Simulation summary

## orthorhombic ZrNa₂S₃ in Immm, No. 71
rev-vdW-DF2 results
density: 3.18 g/cm³

## rhombohedral Ca₃SrN in R3m, No. 160
DFT-r2SCAN results
density: 2.30 g/cm³
energy above competing phases: 88 meV/atom
cohesive energy: 3.02 eV/atom
states at Fermi level: 0.60 per eV per atom

## rhombohedral Be₂MgLa₂O₆ in R3̄m, No. 166
r2SCAN+rVV10 results
net magnetic moment: 0.00 μB per atom

## monoclinic Ga₂Ni₃Sb₂ in C2/m, No. 12, (001) surface plane, 15.4-Å-thick slab
DFT-PBE results
density of states within about 0.2 eV of the Fermi level: 0.419 states/eV per atom

## orthorhombic RbBr₂Cl in Pnma, No. 62
r2SCAN+rVV10 results
volume: 31.7 Å³ per atom

## PbCl2-type ThS₂ in Pnma, No. 62, substitutional Sb impurity at the S site (SbS) (12-fold site), sublattice concentration 1/16
DFT-r2SCAN results
lattice constant a: 7.298 Å
lattice constant b: 4.352 Å
lattice constant c: 8.831 Å
mean distance from the doped site to its 12 nearest neighbours: 3.323 Å
change in volume per atom: 3.233 %

## SnSe with 10^19.6 sodium dopant atoms per cubic centimetre, synthesized at 550 °C with the anion share set to 1
r2SCAN results
remark: in holes, at the solubility limit
log10 of the doping limit per cm³: 20.47

## monoclinic ordered Sb₂Te₀.₇₅Se₀.₅S₁.₇₅ in Pm, No. 6
PBE+D3(BJ) results
density: 5.538 g/cm³
mean distance to the nearest neighbour: 2.620 Å
lattice constant a: 11.11 Å
lattice constant b: 3.960 Å
lattice constant c: 11.86 Å
β of the conventional cell: 90.64 °